Task: estimate the r2SCAN+rVV10 result for a (11-23) slab of Ga4CdSb4S (R3m).
Answer: γ_surf 0.8 J/m²

Q: What does Boltzmann equation in r2SCAN give for CdZnTeS (Cc)?
A: The off-diagonal fraction κ_OD/κ_L at 300 K (BTE, r2SCAN) is 1.09 %, the highest-to-lowest directional ratio of lattice thermal conductivity κ_l at 300 K obtained by solving the BTE with r2SCAN force constants is 1.10, the lattice thermal conductivity along the least conductive direction at 300 K (BTE, r2SCAN) is 5.91 W/(m·K), the average relative linewidth ⟨Γ/ω⟩ at 300 K from the r2SCAN phonon Boltzmann equation is 1.11 % and the r2SCAN direction-averaged lattice thermal conductivity κ_L at 300 K is 6.2 W/(m·K).

Task: estimate the DFT-r2SCAN result for CoIrP (F-43m).
Answer: calculated bandgap 0.0 eV

Task: estimate the MACE-MPA-0 (machine-learned potential) result for Zn2AgAu2Ba (P-3m1) (remark: without LO-TO splitting).
Answer: top zone-centre optical mode 140 cm-1

Task: estimate the DFT-r2SCAN result for Ca2Na4SiP4 (Cc).
Answer: electron band mass 0.38 m_0

Q: What does DFT-r2SCAN give for BiGaMg6 (Amm2)?
A: The unscreened Drude plasma energy is 5.75 eV, the minimum unscreened plasma energy over polarizations is 5.22 eV, the position of the lowest plasmon resonance is 11.80 eV, the −ε′/ε″ (633 nm) is 1.2, the solar absorptivity of the opaque material is 19 % and the luminous transmittance of a 10 nm thick film is 15 %.

Q: What does r2SCAN+rVV10 with HSE06 band edges give for Mg_{Ga} in ordered GaSb0.75As0.25 (I-42m)?
A: The trap level E_t − E_v (0/-) is 0.02 eV and the trap depth E_c − E_t (0/-) is 0.85 eV.

Q: What does r2SCAN+U give for ZnMnC2O6 (R-3)?
A: The E_hull is 1 meV per atom and the density is 4.06 g/cm^3.

Q: What does rMS-RPBEl give for MoPd (Pmma)?
A: The ΔE_f is 0.0 eV atom⁻¹.

Task: estimate the rMS-RPBEl result for InNi6Sb (P-6m2).
Answer: D(E) averaged from about 0.4 eV below to about 0.4 eV above E_F 0.911 states/eV per atom

Task: estimate the RPBE result for a (111) slab of Ir2Ca2O7 (Fd-3m).
Answer: *OH adsorption energy ΔE from RPBE 0.14 eV, *OOH adsorption energy ΔE from RPBE 3.23 eV and RPBE adsorption energy difference (OH minus OOH) -3.093 eV

Task: estimate the DFT-r2SCAN result for AgBaAsSe3 (P21/m).
Answer: volume per atom 26 Å3/atom

Task: estimate the r2SCAN shifted to the HSE06 gap result for UCa2Rb2O6 (C2/m).
Answer: refractive index n for 589 nm light polarised normal to (001) 1.75, refractive index for 589 nm light polarised parallel to the a-axis 1.82 and RI at 589 nm (along b) 1.83

Task: estimate the DFT-r2SCAN result for Al2CaGe2 (P63/mmc).
Answer: shear modulus of elasticity 35.8 GPa, Young's modulus E 90.4 GPa, Poisson's ratio 0.26, density 3.67 g/cm^3, hydrostatic bulk modulus 62.5 GPa and universal anisotropy 0.60

Q: What does rev-vdW-DF2 give for AlNiTa (Imma) (lattice parameters set to TaAgAl values)?
A: The D(E) averaged from about 0.2 eV below to about 0.2 eV above E_F is 1.199 states/eV per atom.

Task: estimate the DFT-r2SCAN result for Cs7Au4F (C2/m).
Answer: (ρλ)_max (worst transport axis) 92.6 ×10⁻¹⁶ Ω m² and transport spin polarization 5 %